Calculated properties

Compound	Space group	Theory	Result
tetragonal BaCoNiAs2	I-4m2	DFT (PBEsol)	unit cell volume (Z = 2) 190.4 Å³
cubic rhodium	Fm-3m	revTPSS	unit cell volume 54.71 Å³; number of atoms in the cell 4
tetragonal CdAl4As4Se	I-4	HSE06+D3	unit cell volume 460.6 Å³; number of formula units Z 2; volume per atom 23.03 Å³
hexagonal WMoS2Se2	P-6m2	PBE+D3(BJ)	unit cell volume 111.0 Å³; number of formula units Z 1
rhombohedral LaPdCuGa	R3m	r2SCAN+SOC	unit cell volume (hexagonal axes) 243.0 Å³; number of atoms in the cell 12; volume per atom 20.25 Å³
hexagonal ScZr2N	P63/mmc	r2SCAN meta-GGA	unit cell volume (8 atoms) 147.5 Å³
trigonal Ca4Mg3CdAs4I4	P-3m1	HSE06 hybrid DFT	unit cell volume (32 atoms) 1006 Å³; volume per atom 31.43 Å³
tetragonal KFe4B4	P42/n	r2SCAN meta-GGA	unit cell volume 199.3 Å³; number of atoms in the cell 18